First-principles data

1. (001) K₂Au₃ surface (space group No. 71): DFT (PBEsol) vacuum work function 1.61 eV
2. (331) Heusler Co₂FeSn surface: r2SCAN meta-GGA vacuum work function 4.29 eV
3. (001) Au₂AgAl surface (space group No. 123), outermost layer half a layer of Ag, subsurface Au: r2SCAN meta-GGA vacuum work function 3.93 eV
4. (001) Y₂PtS surface (space group No. 63), outermost layer Y₂PtS, subsurface Y₂PtS: r2SCAN meta-GGA vacuum work function 3.27 eV
5. (001) LuCu₂ surface (space group No. 74), outermost layer Lu, subsurface 2 Cu: r2SCAN meta-GGA vacuum work function 2.97 eV
6. ScMnSi, (100) film, about 8 Å thick (on the ordered crystal's own axes), with V for the outermost Mn: r2SCAN meta-GGA (remark: doubtful) vacuum work function 3.99 eV
7. (101) Rh₅AgIn₄ surface (space group No. 123), 9.4 Å film: r2SCAN meta-GGA vacuum work function 3.94 eV
8. (010) ZrAuZnSn surface (space group No. 47), outermost layer half a layer of AuSn, subsurface ZrZn: r2SCAN meta-GGA vacuum work function 4.76 eV
9. (101) LaIr₂Ge₂ surface (space group No. 129), outermost layer IrGe, subsurface IrGe and IrGe: r2SCAN meta-GGA vacuum work function 4.96 eV
10. Y2Ge5 (space group Immm), (114) surface: r2SCAN meta-GGA vacuum work function 3.91 eV
11. Ba2InIrO6 (space group Fm-3m), (110) surface, ending in 2 O over Ba2InIrO2: r2SCAN meta-GGA vacuum work function 4.78 eV
12. (101̄0) Sc₃IrO surface (space group No. 167), 7.0 Å film: DFT (PBEsol) vacuum work function 3.17 eV
13. Pb4Sb3 (space group R-3m), (10-17) surface: r2SCAN+rVV10 vacuum work function 4.27 eV
14. (110) La₄Ge₃ surface (space group No. 220), outermost layer Ge, subsurface LaGe: r2SCAN meta-GGA vacuum work function 3.74 eV
15. (101̄0) Zr₅Sn₄ surface (space group No. 193): r2SCAN meta-GGA vacuum work function 4.38 eV
16. (110) Mn₄Al₁₃Si₄ surface (space group No. 216), outermost layer MnAl₄, subsurface Si: r2SCAN meta-GGA vacuum work function 4.20 eV